DFT results

| Crystal | Space group | Method | CIELAB lightness L* | CIELAB a* | CIELAB b* | CIELAB chroma C* |
|---|---|---|---|---|---|---|
| Mg3Ag2Bi intermetallic | P4/mmm | r²SCAN | 93 | -2 | 4 | 5 |
| AgIn5 intermetallic | Cmmm | r²SCAN | 96 | 0.00 | 0.00 | 0.00 |
| La2Ni6AlSi | C2/m | r²SCAN | 81 | 0.00 | 8 | 8 |
| SrPt2In2 intermetallic | C2/m | r²SCAN | 82 | 0.00 | 10 | 10 |
| Ca8MgAu2 | C2/m | r²SCAN | 87 | -1 | 5 | 5 |
| Np2Sb (neptunium antimonide) | P6_3/mmc | r²SCAN | 78 | -1 | 3 | 3 |
| Mg6GaGe2 (magnesium gallium germanide) | Immm | r²SCAN | 72 | -1 | -15 | 15 |
| Hf2PdGa intermetallic | P4/mmm | r²SCAN | 78 | -2 | 4 | 5 |
| La2Rh3Al9 | Cmcm | r²SCAN | 78 | 0.00 | 0.00 | 0.00 |
| NiCu3 | Pmmn | r²SCAN | 83 | 0.00 | 3 | 3 |
| SrCoNi2 intermetallic | R-3m | r²SCAN | 76 | 0.00 | 0.00 | 1 |
| Ca4AuGa intermetallic | C2/c | r²SCAN | 85 | -1 | 4 | 4 |